orthorhombic PdSn$_3$(100) surface [Cmce] / r2SCAN+rVV10 / WF 4.56 eV
hexagonal Pr$_2$PtSi$_3$ [P6/mmm] / r2SCAN+rVV10 (remark: 4f moments left out) / net magnetic moment μ 0.00 μB per atom
monoclinic Sr$_2$OsSbO$_6$ [P2$_1$/c] / r²SCAN / mass density 6.96 g cm⁻³ / decomposition energy (negative if stable) 175 meV atom⁻¹ / E$_{coh}$ per atom 5.15 eV per atom
trigonal LiRhS$_2$ [P$\bar{3}$m1] / r²SCAN / mass density 4.60 g cm⁻³ / E$_{coh}$ per atom 4.20 eV per atom